Computed values

Crystal	Space group	Case	experiment	Theory	Remark	Result
Mg2O4Si	P-3m1, #164	under biaxial strain of -2.4% in the (0001) plane, other dimensions fixed	unstrained Mg2O4Si (forsterite, Pnma): band gap 8.8 eV (298 K, approximate value)	DFT-HSE06	-	calculated band gap 7.00 eV
Cs3TmF6	P-1	-	-	DFT-r2SCAN	-	closest Tm–F contact distance 2.13 angstrom; closest Cs–F contact distance 2.89 angstrom
O2SSeSr2Zn2	P3m1, #156	conduction-band electrons	-	HSE06 + SOC	-	Seebeck coefficient (1e+18 cm⁻³ doping, 600 K) -422 μV K⁻¹; Seebeck coefficient (1e+19 cm⁻³ doping, 600 K) -231 μV K⁻¹; Seebeck coefficient (1e+20 cm⁻³ doping, 600 K) -83 μV K⁻¹
Al2Pt8Si	C2/m, #12	-	-	DFT-r2SCAN	metallic, and in good metals electrons carry most of the heat	ratio of bulk modulus to shear modulus 3.60; longitudinal sound velocity 4.19 km/s; transverse elastic wave velocity vt 1.89 km/s; average sound velocity 2.13 km/s; Debye temperature TD 256 K; minimum phonon thermal conductivity 0.72 W/mK
YPt2AlSi	P4/nmm	-	-	DFT-r2SCAN	-	shear modulus 36.0 GPa; Young's modulus (Y) 100 GPa; lateral contraction ratio ν 0.39; mass per unit volume 10 g/cm³; hydrostatic bulk modulus 152 GPa; elastic anisotropy (universal index) 2.9
Mn3S8Ta2	Pbam, #55	(100) slab, top layer S, then Mn, S, S, Ta and S	-	DFT-r2SCAN	-	work function Φ 5.05 eV
AuCl2Rb3	I4/mmm, #139	-	-	r2SCAN+rVV10	-	energy above the ground-state hull 51 meV per atom; cohesive energy 3.04 eV per atom; mass per unit volume 3.95 g/cm³; formation energy with SOC -1.534 eV per atom
ScGe2SbSe2S3	Cm	-	-	DFT-PBEsol	-	E_form -0.68 eV per atom
zinc-blende Ge0.5Si0.5	-	Ta-for-Si substitution (Ta_{Si})	-	r2SCAN with HSE06 band edges	further charges may be stable	number of unpaired electrons per defect of charge 0 1; number of unpaired electrons per defect of charge -1 0.00
RhV	P2/m, #10	biaxially strained by +2% in the (001) plane	-	DFT-r2SCAN	-	minimum optical phonon frequency ω_min at the Γ point (imaginary modes negative) 116.9 1/cm
cubic CdS(110)/TeO3(11-20) heterointerface	-	-	-	r2SCAN+rVV10 with HSE06 band edges	-	valence band discontinuity ΔEv (positive if higher in the film) 2.43 eV; conduction band discontinuity ΔEc (positive if higher in the film) 1.40 eV
CoNi2V	I-4m2, #119	-	-	DFT-r2SCAN	-	electronic DOS at the Fermi energy 0.69 per eV per atom
C30H24N10O2	P-1	-	-	r2SCAN + SOC	-	valence-band spin splitting Δv 0.00 meV; k-linear spin-splitting coefficient of the valence band 0.00 eV Å; SOC-induced conduction-band spin splitting 0.00 meV; conduction-band spin-splitting constant α 0.00 eV Å
FeNb2PdSn2	I-42d, #122	-	-	DFT-r2SCAN	signs depend on the cell's orientation	electronic term of the EO tensor element r63 1.50 pm/V; electronic term of the EO tensor element r41 1.52 pm/V
AuBaFS	Cmme, #67	antisite S on the F sublattice (S_{F})	-	DFT-HSE06	further charges may be stable	acceptor ionization energy (0/−) 0.05 eV; (0/−) level's depth below the conduction band minimum 2.31 eV
Al2BaBi2O7	R32, #155	-	-	DFT-r2SCAN	-	electronic contribution to the dielectric constant 3.37; ionic permittivity 8.15; n 1.84; Δn 0.121; sub-bandgap reflectance 0.087; electronic polarizability 22.4 Å³ per formula unit
CoGe2Pr	Cmcm, #63	-	-	DFT-r2SCAN	-	net magnetisation without the 4f contribution 0.00 μB per formula unit
MnO4Y	I4_1/amd, #141	-	-	r2SCAN+U	-	in-plane (ab) hole effective mass 4.8 mₑ; hole effective mass along the c axis 4.9 mₑ
chalcopyrite Ga2AsP	I-42d	-	-	r2SCAN with HSE06 band edges	-	p-type pinning level above the valence band edge -0.74 eV; n-type doping limit (E_CBM − EF) 0.03 eV
MgHfPdAg	F-43m	-	-	DFT-r2SCAN	-	interband contribution to ε2 at 3 eV 8.8; interband contribution to ε2 at 5 eV 6.6
C2Sr	P-1, #2	-	-	DFT-r2SCAN	-	calculated band gap 2.09 eV
Sr(ClO3)2	Fdd2	holes	-	r2SCAN + SOC	The holes are so heavy that they may hop rather than move in bands, which the calculation assumes	Seebeck coefficient (1e+18 cm⁻³ doping, 300 K) 782 μV K⁻¹; Seebeck coefficient (1e+19 cm⁻³ doping, 300 K) 584 μV K⁻¹; Seebeck coefficient (1e+20 cm⁻³ doping, 300 K) 386 μV K⁻¹; Seebeck coefficient (1e+21 cm⁻³ doping, 300 K) 194 μV K⁻¹
NbAs(001)/Nb(110) junction	-	-	-	r2SCAN+rVV10	-	minimum interfacial distance 2.57 angstrom
Fe8Co3	C2/m	(40-3) surface	-	DFT-r2SCAN	-	surface formation energy 2.67 J/m^2
In2SnY	P4/mmm, #123	-	-	DFT-r2SCAN	-	V/N 25.1 Å³ per atom
In2Zr	Cmmm, #65	-	-	DFT-r2SCAN	metallic, and in good metals electrons carry most of the heat	ratio of bulk modulus to shear modulus 1.82; longitudinal sound velocity 4.42 km/s; transverse elastic wave velocity vt 2.49 km/s; average sound velocity 2.77 km/s; Debye temperature TD 293 K; minimum phonon thermal conductivity 0.66 W/mK
Ni6TaZn	P-6m2, #187	-	-	DFT-r2SCAN	-	incompressibility 219 GPa
A15 GeV3	-	-	C44 69.55 GPa (A15, single crystal, 298 K)	vdW-DF-cx	-	single-crystal elastic constant C33 253 GPa; single-crystal elastic constant C44 53.5 GPa; single-crystal elastic constant C66 53.5 GPa
RbIrCdIn2	P4/mmm	-	-	DFT-r2SCAN	-	electronic density of states N(EF) with SO coupling 0.17 per eV per atom
amorphous Te0.52As0.28Se0.14Sb0.06	-	-	-	r2SCAN+rVV10	a learned potential made the glass	average Born effective charge of As 1.05 e; average Born effective charge of Sb 3.28 e; average Born effective charge of Se -1.56 e; average Born effective charge of Te -0.57 e
Ba2Zn4GaSi3	P-4m2	-	-	DFT-r2SCAN	-	interband contribution to ε2 at 0.5 eV 50; interband contribution to ε2 at 0.75 eV 29; interband contribution to ε2 at 1 eV 19; interband contribution to ε2 at 1.25 eV 15; interband contribution to ε2 at 1.5 eV 12; interband contribution to ε2 at 2 eV 17
TaVCu6Zn4	I4/mmm	-	-	MACE-MPA-0 (machine-learned potential)	-	minimum optical phonon frequency ω_min at the Γ point (imaginary modes negative) 77.75 1/cm